{"compound": "C28H16N4O2S2", "space_group": "P-1, triclinic", "method": "r²SCAN+rVV10 shifted to the HSE06 gap", "refractive index at long wavelengths": 2.50, "electronic permittivity": 6.24, "birefringence at long wavelengths": 0.569, "birefringence at 589 nm": 1.038, "onset of direct absorption at 1 per μm [eV]": 0.78}
{"compound": "K4ScNp3S8", "space_group": "R-3m, rhombohedral", "method": "r²SCAN+rVV10 shifted to the HSE06 gap", "refractive index at long wavelengths": 2.48, "electronic permittivity": 6.17, "refractive index at 589 nm": 2.87, "birefringence at long wavelengths": 0.502, "birefringence at 589 nm": 0.906, "onset of direct absorption at 1 per μm [eV]": 1.28}
{"compound": "Cs2PrNdS4", "space_group": "P2/m", "method": "r²SCAN+rVV10 shifted to the HSE06 gap", "refractive index at long wavelengths": 2.18, "electronic permittivity": 4.75, "refractive index at 589 nm": 2.29, "birefringence at long wavelengths": 0.079, "birefringence at 589 nm": 0.101, "Abbe number": 13}
{"compound": "hieratite (K2SiF6)", "method": "r²SCAN shifted to the HSE06 gap", "refractive index at long wavelengths": 1.37, "electronic permittivity": 1.88, "refractive index at 589 nm": 1.37, "Abbe number": 140, "onset of direct absorption at 1 per μm [eV]": 10.60, "computed onset above band gap [eV]": 0.68, "observed": "refractive index 1.339 (hieratite, cubic, at 589 nm)"}
{"compound": "FrCuCm2S4", "space_group": "Cmcm, orthorhombic", "method": "r²SCAN+rVV10 shifted to the HSE06 gap", "refractive index at long wavelengths": 2.49, "electronic permittivity": 6.19, "refractive index at 589 nm": 2.70, "birefringence at long wavelengths": 0.128, "birefringence at 589 nm": 0.195, "onset of direct absorption at 1 per μm [eV]": 2.66}
{"compound": "LiYOTe", "space_group": "P4/nmm, tetragonal", "method": "r²SCAN shifted to the HSE06 gap", "refractive index at long wavelengths": 2.42, "electronic permittivity": 5.86, "refractive index at 589 nm": 2.56, "birefringence at long wavelengths": 0.090, "birefringence at 589 nm": 0.118, "onset of direct absorption at 1 per μm [eV]": 3.79}
{"compound": "Cs3PrY2Se6", "space_group": "C2/m", "method": "r²SCAN+rVV10 shifted to the HSE06 gap", "refractive index at long wavelengths": 2.27, "electronic permittivity": 5.16, "refractive index at 589 nm": 2.42, "birefringence at long wavelengths": 0.074, "birefringence at 589 nm": 0.104, "Abbe number": 11}
{"compound": "CaMn(SeO4)2", "space_group": "R-3, rhombohedral", "method": "r²SCAN+U shifted to the HSE06 gap", "refractive index at long wavelengths": 1.82, "electronic permittivity": 3.31, "refractive index at 589 nm": 1.85, "birefringence at long wavelengths": 0.039, "birefringence at 589 nm": 0.042, "Abbe number": 44}
{"compound": "LiTl2GaF6", "space_group": "Fm-3m, cubic", "method": "r²SCAN shifted to the HSE06 gap", "refractive index at long wavelengths": 1.78, "electronic permittivity": 3.15, "refractive index at 589 nm": 1.81, "Abbe number": 34, "onset of direct absorption at 1 per μm [eV]": 5.38, "computed onset above band gap [eV]": 0.03}
{"compound": "KLiInF5", "space_group": "C2/c, monoclinic", "method": "r²SCAN shifted to the HSE06 gap", "refractive index at long wavelengths": 1.39, "electronic permittivity": 1.95, "refractive index at 589 nm": 1.40, "birefringence at long wavelengths": 0.012, "birefringence at 589 nm": 0.013, "Abbe number": 88}
{"compound": "AgAuO2", "space_group": "P21/c, monoclinic", "method": "r²SCAN shifted to the HSE06 gap", "refractive index at long wavelengths": 2.68, "electronic permittivity": 7.17, "refractive index at 589 nm": 3.22, "birefringence at long wavelengths": 0.445, "birefringence at 589 nm": 1.143, "onset of direct absorption at 1 per μm [eV]": 2.10}
{"compound": "Tl3CaCd2F9", "space_group": "P-3m1, trigonal", "method": "r²SCAN shifted to the HSE06 gap", "refractive index at long wavelengths": 1.73, "electronic permittivity": 2.98, "refractive index at 589 nm": 1.76, "birefringence at long wavelengths": 0.001, "birefringence at 589 nm": 0.001, "Abbe number": 35}